DFT results

r2SCAN+rVV10 predicts that SnZr2N in P63/mmc has a unit-cell volume (Z = 2) of 137.2 Å³.